DFT results

WC predicts that Cs2NaZnF6 (Fm-3m) has a volume of 16.4 Å³ per atom.

r2SCAN+U gives Ca10CoCr9O38(O2) (C2) a volume of 13.7 Å³ per atom.